Calculated properties

r2SCAN run on monoclinic O6 Re1 Sr2 Y1 (P21/c) finished: ΔHf = -2.9 eV atom⁻¹
MACE-MPA-0 (machine-learned potential) run on tetragonal Bi1 O1 Sb1 Zn1 (P4/nmm) finished: ΔHf = -0.5 eV atom⁻¹
r2SCAN run on skutterudite EuPt4Ge12 finished: ΔHf = -0.4 eV atom⁻¹
r2SCAN run on tetragonal Mg2 O4 Si1 (P-421m) finished: ΔHf = -3.0 eV atom⁻¹; vs measured: Mg2 O4 Si1 (Pnma): formation enthalpy -2174 kJ/mol (298 K)
r2SCAN run on ThBN (Cmcm) finished: ΔHf = -1.3 eV atom⁻¹
r2SCAN run on tetragonal Ca2 Ge3 Ir1 Ni4 (P-4m2) finished: ΔHf = -0.4 eV atom⁻¹
PET-MAD-S 1.6 (machine-learned potential) run on rhombohedral As1 Ba3 H3 Mg3 Sb2 (R3) finished: ΔHf = -0.9 eV atom⁻¹
r²SCAN+U run on FeZr2F11 (Ibam) finished: ΔHf = -3.6 eV atom⁻¹
r2SCAN run on cubic Cu9 Ti4 Zn3 (Pm-3m) finished: ΔHf = -0.2 eV atom⁻¹
r2SCAN run on Sc8Ge3Se4S (R-3m) finished: ΔHf = -1.6 eV atom⁻¹
TM run on tetragonal Cd1 Ga2 O4 (P-42m) finished: ΔHf = -1.6 eV atom⁻¹; vs measured: Cd1 Ga2 O4 (cubic): formation enthalpy -1355.6 kJ/mol (298 K)
r²SCAN+rVV10 run on Rb3Bi2NpSe6 (C2/m) finished: ΔHf = -1.2 eV atom⁻¹
r2SCAN run on tetragonal Bi1 Mn1 O6 Sn1 (P42nm) finished: ΔHf = -1.6 eV atom⁻¹
PBEsol run on Ti2Mo2C3N (R-3m) finished: ΔHf = -0.7 eV atom⁻¹
r²SCAN+rVV10 run on orthorhombic Cr1 Ga1 Te3 (Pnma) finished: ΔHf = -0.4 eV atom⁻¹
r2SCAN run on tetragonal Pb4 S1 Sn1 Te4 (I4/mmm) finished: ΔHf = -0.4 eV atom⁻¹
mBEEF run on orthorhombic Ir1 O4 V1 (Cmmm) finished: ΔHf = -1.7 eV atom⁻¹
r²SCAN+rVV10 run on orthorhombic As2 Ba2 Na3 P1 Sr1 (Amm2) finished: ΔHf = -1.0 eV atom⁻¹
r2SCAN run on orthorhombic Co1 In1 S3 Zr1 (Cmcm) finished: ΔHf = -1.1 eV atom⁻¹
r²SCAN+rVV10 run on C12H24MnN10O8 (P-1) finished: ΔHf = -0.4 eV atom⁻¹
r2SCAN run on orthorhombic Ir1 Sr4 (Fdd2) finished: ΔHf = -0.2 eV atom⁻¹
rev-vdW-DF2 run on hexagonal C2 Ge1 S1 Zr4 (P-6m2) finished: ΔHf = -1.2 eV atom⁻¹
r2SCAN run on Ti2Nb5 (C2/m) finished: ΔHf = 0.0 eV atom⁻¹
r²SCAN+rVV10 run on Ta0.75W0.25Se2 (P63/mmc), random solid solution finished: ΔHf = -0.9 eV atom⁻¹
PBEsol run on tetragonal Re5 V4 (I4/mmm) finished: ΔHf = -0.3 eV atom⁻¹
HSE06 run on Mo4Ni3 (P6/mmm) finished: ΔHf = 0.2 eV atom⁻¹
r2SCAN run on tetragonal Co3 Ge4 Ru1 Sr2 (P-4m2) finished: ΔHf = -0.4 eV atom⁻¹
r²SCAN+rVV10 run on rhombohedral Ag2 Cd1 Cl6 Ge1 (R3) finished: ΔHf = -0.9 eV atom⁻¹
r2SCAN run on rhombohedral Al3 Fe1 Zr2 (R-3m) finished: ΔHf = -0.5 eV atom⁻¹
HSE06 run on Cd5Cu (Pmmm) finished: ΔHf = 0.0 eV atom⁻¹
SevenNet-0 (machine-learned potential) run on Ti3C2Sn MAX phase (P63/mmc) finished: ΔHf = -0.9 eV atom⁻¹
r2SCAN run on rhombohedral Fe2 Lu1 O4 (R-3m) finished: ΔHf = -2.4 eV atom⁻¹